## CuAu(101)/PbO(001) interface
r2SCAN+rVV10 results
remark: this method failed a lab check: a work of adhesion's change between two substrates
work of separation: 0.67 J/m^2
adhesion energy Wad (capped at twice the metal's surface energy): 0.67 J/m^2
Young's contact angle: 121 degrees

## Mg(0001)/Mg2GeO4(110) junction
r2SCAN+rVV10 results
remark: this method failed a lab check: work of separation
work of separation: 2.30 J/m^2

## Pm-3m ScAl3(100) on Fm-3m SrO(100)
r2SCAN+rVV10 results
remark: this method failed a lab check: work of separation
work of separation: 0.870 J/m^2

## R-3m BaSiF6(11-20) on Fm-3m Rb2PtCl6(111)
r2SCAN+rVV10 results
work of separation: 0.344 J/m^2
shortest film–substrate distance: 2.80 angstrom
interfacial dipole energy: 0.514 eV

## hexagonal CdSe(11-20)/RbSmO2(10-14) junction
r2SCAN+rVV10 results
work of separation: 0.57 J/m^2
shortest film–substrate distance: 2.18 angstrom
interfacial dipole energy: 1.62 eV

## P-3m1 BaMg2Bi2(10-11) on P63/mmc Na3P(10-11), fit 3
r2SCAN+rVV10 results
work of separation: 0.849 J/m^2
shortest film–substrate distance: 2.49 angstrom
interfacial dipole energy: 1.18 eV

## P-3m1 PtSe2(0001) on I4/mmm Na3PaF8(112)
r2SCAN+rVV10 results
remark: this method failed a lab check: work of separation
work of separation: 0.20 J/m^2

## P-4m2 InGaAs2(112) [zincblende (110)] on Pbam Bi2Al4O9(100)
r2SCAN+rVV10 results
work of separation: 0.663 J/m^2
shortest film–substrate distance: 1.82 angstrom
interfacial dipole energy: 1.81 eV

## Pnnm Pd2B(010) on Pm-3m FeCo(110)
r2SCAN+rVV10 results
work of separation: 3.15 J/m^2
shortest film–substrate distance: 1.93 angstrom
ΔΦ (film relative to the substrate): -0.42 eV

## Cr(100)/K3P(0001) junction
r2SCAN+rVV10 results
remark: this method failed a lab check: work of separation
work of separation: 0.46 J/m^2

## Pm(0001)/RuAs2(001) junction
r2SCAN+rVV10 results
remark: this method failed a lab check: work of separation
work of separation: 3.56 J/m^2

## LaPt2(100)/MoP2(021) junction
r2SCAN+rVV10 results
work of separation: 2.47 J/m^2
shortest film–substrate distance: 2.21 angstrom
ΔΦ (film relative to the substrate): -0.79 eV

## CuGaO2(01-12)/monoclinic Ga2O3(100) junction
r2SCAN+rVV10 results
work of separation: 1.69 J/m^2
shortest film–substrate distance: 1.94 angstrom
interfacial dipole energy: 0.37 eV

## trigonal La2O3(0001)/YF3(101) junction
r2SCAN+rVV10 results
work of separation: 1.19 J/m^2
shortest film–substrate distance: 2.15 angstrom
interfacial dipole energy: -0.69 eV

## Ag(001) on Re-ended ReB2(0001) (rhenium diboride structure)
r2SCAN+rVV10 results
work of separation: 2.85 J/m^2
adhesion energy Wad (capped at twice the metal's surface energy): 2.59 J/m^2
Young's contact angle: 0 degrees
vertical distance across the interface: 2.40 angstrom

## NiSi(001)/MoO3(100) junction
r2SCAN+rVV10 results
remark: this method failed a lab check: work of separation
work of separation: 1.54 J/m^2